Computed values

Formula; Space group; System; Method; Remark; net magnetization [μ_B/atom]; observed
Pd3PtNi6; Cm; Cm order with 36% unlike pairs; HISS; -; 0.8; -
double perovskite Sr2ScOsO6; -; -; r2SCAN; -; 0.0; -
CeUVO6; P-31c; -; r2SCAN+U; -; 0.3; -
FeTe; I4/m; -; PBEsol; -; 0.9; -
Ba2MgAlSi2; Ibam; -; r2SCAN; -; 0.1; -
LiTaOsSi; F-43m; -; HSE06; -; 0.0; -
Ba4Sn2F; I4/mmm; -; r2SCAN; -; 0.0; -
MnFe4Zn; P-3m1; -; r2SCAN; -; 2.3; -
Nd3BiO6; R-3; -; r2SCAN; 4f moments left out; 0.0; -
PuI4; P-1; -; r2SCAN+rVV10; -; 0.0; -
CrMn2Ru; P4/mmm; -; r2SCAN; -; 1.0; -
ordered CuBr0.5Cl1.5; C2/m; -; r2SCAN+U+rVV10; -; 0.0; -
FeCo2Ni2; P4/m; periodic 1/1 multilayer; AM05+SOC; -; 1.4; -
Fe2Pt; C2/m; under an applied pressure of 9 GPa; PBEsol; -; 1.9; -
TiAu6; R-3; -; r2SCAN; -; 0.0; -
Sr3Cu2FeO9; P-3m1; -; r2SCAN; -; 0.0; -
Zn6(BF4)2As3F; P31m; -; r2SCAN+rVV10; -; 0.0; -
RbMnF4·H2O; C2/c; -; r2SCAN+U; -; 0.0; -
MgVI4; P2/m; -; DSH; -; 0.5; -
ScMgTi2N; P4/mmm; -; r2SCAN; -; 0.0; -
TiFeNi6; P4/mmm; -; r2SCAN; -; 0.7; -
TaRuNi4; F-43m; -; HISS; doubtful: the run may have ended in a false, metastable or unconverged electronic or spin state; 0.7; -
Hg2Ta2O7; Fd-3m; -; r2SCAN+rVV10; -; 0.0; -
Fe6SnGe; P4/mmm; on the lattice of Fe6GaGe; HISS; -; 2.2; -
In5Te6; C2/m; -; r2SCAN+rVV10; -; 0.0; -
Zr3MnGa3; C2/m; -; r2SCAN; -; 0.0; -
SrMn3(PO4)3; Imma; -; r2SCAN+U; -; 0.0; -
La2FeZnO6; R-3; under an applied pressure of 20 GPa; r2SCAN-L; -; 0.2; -
FeCo5Ga4; P4/mmm; -; r2SCAN; -; 0.5; -
Ni3Rh3Al2; Pmmm; at the lattice parameters of Pt3Rh3Al2; PBEsol; -; 0.1; -
MnGaGe; P4/nmm; shear strain of +0.75% between the [110] and [001] directions; r2SCAN; -; 1.0; unstrained MnGaGe (Cu2Sb type, P4/nmm): saturation moment per atom = 0.553 μB
LaRhZn; Pnma; -; r2SCAN; -; 0.0; -